Computed values

We ran PET-OMAD-S (machine-learned potential) on Ge5STe4 (space group I4/mmm) and found that its cell volume is 488.9 Å³, its number of formula units Z is 2 and its volume per atom is 24.45 Å³.
We ran r2SCAN+rVV10+SOC on V3Rh2Pt (space group P4/mmm) and found that its cell volume (Z = 1) is 80.87 Å³.
When rhombohedral K28H26O (space group No. 160) is calculated with r2SCAN+rVV10, the cell volume (hexagonal axes) is 3693 Å³ and the number of formula units Z is 3.
We ran DFT (r2SCAN) on rhombohedral Na2SrPbI6 (space group No. 146) and found that its cell volume (hexagonal axes) is 1262 Å³ and its number of atoms in the cell is 30.
When trigonal Tb8MgO8Cl10 (space group No. 164) is calculated with DFT (r2SCAN), the cell volume is 556.7 Å³ and the number of formula units Z is 1.
We ran DFT (r2SCAN) on rhombohedral LiTl2In3F12 (space group No. 166) and found that its cell volume (hexagonal axes, Z = 3) is 959.6 Å³ and its volume per atom is 17.77 Å³.
We ran r2SCAN+rVV10 on tetragonal Ba3Fe2O6 (space group No. 139) and found that its cell volume is 337.3 Å³ and its number of atoms in the cell is 22.
When Ni4Pt5Zn (space group P4/mmm) is calculated with DFT (r2SCAN), the cell volume (10 atoms) is 133.4 Å³ and the volume per atom is 13.34 Å³.
We ran r2SCAN+rVV10 on Ba3Sr(O2)4 (space group P2/c) and found that its cell volume is 382.1 Å³ and its number of atoms in the cell is 24.
We ran DFT (r2SCAN) on Rb2SrCdAs2 (space group P-4m2) and found that its cell volume is 202.1 Å³, its number of atoms in the cell is 6 and its volume per atom is 33.68 Å³.
When hexagonal Ta3Zr3VBi2 (space group No. 189) is calculated with DFT (r2SCAN), the cell volume is 187.5 Å³, the number of atoms in the cell is 9 and the volume per atom is 20.83 Å³.
We ran DFT (r2SCAN) on Sc3TaFe8 (space group R3m) and found that its cell volume (hexagonal axes) is 511.9 Å³ and its number of atoms in the cell is 36.